Simulation summary

According to r2SCAN+rVV10, rhombohedral Ca2La12PtTe13 (No. 148) has a volume of 33.2 Å³ per atom. At the r2SCAN level, the ScB2/AlP(110) interface shows an interface energy E_int of 1.32 J/m^2. At the r2SCAN+U level, CoSb2O6 (P-31m) (at 300 K) shows a κ_lat of 12 W/(m·K), a phonon thermal conductivity of the isotopically pure crystal of 12 W/(m·K), a lattice thermal conductivity at a grain size of 100 nm of 7.4 W/(m·K), a phonon thermal diffusivity of 4.7 mm²/s, a constant-volume volumetric heat capacity ρc_v of 2.60 MJ/(m³ K) and a mode-heat-capacity-weighted average anharmonic linewidth as a percentage of frequency of 1.0. According to r2SCAN + spin-orbit coupling, monoclinic Cr2ZrTe4 (No. 12) has a MAE/V of 0.37 MJ/m³, a magnetic anisotropy energy (MAE) of 0.14 meV per magnetic atom, a μ₀H_a of 1.9 T, a magnetic hardness parameter κ of 1.39, a theoretical (BH)_max of 48 kJ/m³ and a magnetic polarization J (spin only) of 0.49 T.